Computed values

compound; space group; case; functional; result
CaF₂; Fm3̄m; +4.5% biaxial strain in the (001) plane, other dimensions held; DFT (LDA); "ΔE vs. the undeformed cell 35.00 meV atom⁻¹; average in-plane normal stress (+ tensile, − compressive) 8.758 GPa"
Mn₂FeTaO₆; R3̄; -; DFT-r2SCAN; volume 11.1 A^3/atom
CsAcTe₂(211) surface; Fm3̄m; -; r2SCAN+rVV10; specific surface energy 0.35 J/m²
GaAl₂PN₂; P3m1; -; DFT-PBEsol; frequency of the lowest Γ-point optical mode (negative values denote imaginary frequencies) 107.6 cm-1
WAl₅; P6₃22; -0.8% uniaxial strain along [0001]; DFT-r2SCAN; theoretical band gap Eg 0.00 eV
LiSbS₂; Fd3̄m; -; DFT-r2SCAN; volume 20.5 A^3/atom
ordered Sn₀.₂₅Ge₀.₅Si₀.₂₅O₂; Imm2; -; r2SCAN+D3(BJ); electron effective mass 0.28 m_e
Cs₂BiReO₆; R3m; -; DFT-r2SCAN; "electronic contribution to the dielectric constant 3.12; min. optical phonon freq. (Γ point) -25 cm-1; highest Γ-point phonon frequency including LO–TO splitting 914 cm-1"